DFT results

HSE predicts that SnGaMg$_{5}$ [#123] has a minimum optical phonon frequency ω$_{min}$ at the Γ point (imaginary modes negative) of 79.69 cm^-1.